CsAg₂RhF₆ [R3̄, rhombohedral] by r2SCAN -> cell volume V (hexagonal axes) 529.7 Å³, number of formula units Z 3
Sr₄Ga₆O₁₂Te [I4̄3m, cubic] by r2SCAN -> cell volume V 889.6 Å³, number of atoms in the cell 46, volume per atom 19.34 Å³
Nb₅Se₂S₂ [C2/m, monoclinic] by PET-MAD-S 1.6 (machine-learned potential) -> cell volume 324.0 Å³, number of formula units Z 2
CsRbBr₂F₂ [Cmcm, orthorhombic] by PET-MAD-S 1.6 (machine-learned potential) -> volume of the unit cell 696.9 Å³, number of atoms in the cell 24, volume per atom 29.04 Å³
copper germanium selenide [Cc, monoclinic] by r2SCAN -> unit cell volume 517.2 Å³, number of formula units Z 4
MgTl₂SiTe₃Se [Cm, monoclinic] by PET-OMat-S (machine-learned potential) -> unit-cell volume (16 atoms) 514.1 Å³
Sn5GeC4 [Imm2] by r2SCAN -> cell volume 362.0 Å³, number of atoms in the cell 20, volume per atom 18.10 Å³
Hf₃Ni [P4/mmm, tetragonal] by MACE-MPA-0 (machine-learned potential) -> unit cell volume 76.36 Å³, number of atoms in the cell 4
Cs₂LaAgBr₆ [Fm3̄m, cubic] by MACE-MPA-0 (machine-learned potential) -> unit cell volume (40 atoms) 1578 Å³
NiFe [Imma, orthorhombic] by PBEsol -> unit cell volume (Z = 8) 172.7 Å³
Ge₂SbTe₂ [R3m, rhombohedral] by r²SCAN+rVV10 -> unit cell volume (hexagonal axes, Z = 6) 845.4 Å³
Ni5Pb [Cmmm] by HSE06 (remark: doubtful: it relaxed to a cell whose proportions differ from the given one's by over 8%) -> volume of the conventional unit cell (12 atoms) 159.3 Å³
Cs2PtI6 [Fm-3m] by r2SCAN -> cell volume V 1547 Å³, number of atoms in the cell 36
cubic CsGeBr3 [Pm-3m] by PBEsol -> conventional cell volume 163.9 Å³, number of formula units Z 1
La₇Ni₂Te₂ [Imm2, orthorhombic] by r2SCAN -> unit cell volume 683.8 Å³, number of formula units Z 2
AgCuHgI₂Br₂ [C2, monoclinic] by r²SCAN+rVV10 -> cell volume (14 atoms) 435.0 Å³
LiPd₂Sn₂ [P4/nmm, tetragonal] by SevenNet-0 (machine-learned potential) -> volume of the conventional unit cell 220.2 Å³, number of formula units Z 2
BaSrZnSi [R3m, rhombohedral] by LDA -> unit cell volume (hexagonal axes, 12 atoms) 375.3 Å³
HfNb₂CrC₄ [R3m, rhombohedral] by PBEsol -> conventional cell volume (hexagonal axes) 255.3 Å³, number of atoms in the cell 24
LaPO4 [P21/c] by revTPSS -> unit cell volume 308.6 Å³, number of formula units Z 4
TiZnIn2 [P4/mmm] by AM05 -> cell volume V 72.50 Å³, number of atoms in the cell 4
Ti8Mo3Rh5 [Pm-3m] by r2SCAN -> conventional cell volume 238.7 Å³, number of formula units Z 1
B19 VPt [Pmma, orthorhombic] by HSE06 -> unit cell volume 55.26 Å³, number of formula units Z 2
PtTe₂Br₆ [P1̄, triclinic] by rev-vdW-DF2 -> unit cell volume (9 atoms) 295.9 Å³
Sb₃GaP₄ [Pm, monoclinic] by SevenNet-0 (machine-learned potential) -> volume of the unit cell (Z = 1) 222.9 Å³, volume per atom 27.87 Å³
Ta₃W₂C₅ [Immm, orthorhombic] by PBEsol -> volume of the conventional unit cell (20 atoms) 213.5 Å³
MnGeP2 [I-42d] by OFR2 -> volume of the unit cell 318.6 Å³, number of atoms in the cell 16, volume per atom 19.91 Å³
ZrIrPtAu [Pmmm] by LDA -> volume of the unit cell 63.82 Å³, number of formula units Z 1
K₃Sr₂NpO₆ [C2/m, monoclinic] by r2SCAN -> cell volume V 420.2 Å³, number of formula units Z 2
Sc6InGaN8 [C2] by PET-OMAD-S (machine-learned potential) -> volume of the unit cell (32 atoms) 356.2 Å³
Ge₃S₂Se [Immm, orthorhombic] by PBEsol -> unit cell volume 238.3 Å³, number of formula units Z 2, volume per atom 19.86 Å³
ScPdAuZn [F4̄3m, cubic] by HSE06 -> unit-cell volume (Z = 4) 268.3 Å³